First-principles data

Crystal	Space group	Functional	Reflectance (450 nm) [%]	Reflectance (550 nm) [%]	Reflectance (633 nm) [%]	Reflectance (650 nm) [%]
AgPdCaSr	F-43m	r2SCAN	45	65	69	69
AgTe2S4	C2/m	r²SCAN+rVV10	49	43	45	45
RuMn2Cr	Fm-3m	r2SCAN	51	45	50	52
InTi2ScC	P4/mmm	r2SCAN	57	50	47	47
Zn2IrTi	Pmmn	r2SCAN	51	53	60	60
Y4GeSe3	I4/mmm	r2SCAN	29	29	25	24
ZnAu2Mg2	Immm	r2SCAN	72	64	65	66
Sr3Pd8Cu	R3m	r2SCAN	48	53	56	57
In2AgMg4Ba	R-3m	r2SCAN	72	72	66	65
UNI	P4/nmm	r²SCAN+rVV10	23	17	23	22
NiY4TeSe2	P2/m	r²SCAN+rVV10	29	27	33	33
Zn6Cu5Ni	Cmmm	r2SCAN	34	72	77	79
CuCaP2	Fmm2	r2SCAN	33	36	39	39
La2CoRuSi2	P-4m2	r2SCAN	45	47	46	46
Zr4PtZn3	Pmm2	r2SCAN	42	48	52	52
Pt5Ag6	C2/m	r2SCAN	55	60	63	64
Mg4CuO5	I4/mmm	r²SCAN+U	7	8	9	9
Zn3RhY	P21/m	r2SCAN	51	56	60	60
Pd3La2Ge3	Pmmn	r2SCAN	39	39	43	45
Rh2TiY	P4/mmm	r2SCAN	46	51	47	48
MgPt7Ge2Bi2	I4/mmm	r2SCAN	64	61	60	60
Pd	Im-3m	r2SCAN	63	70	76	77
InZn3La	Cmme	r2SCAN	52	55	56	56
Ga2Pd4La3	C2/m	r2SCAN	42	49	57	59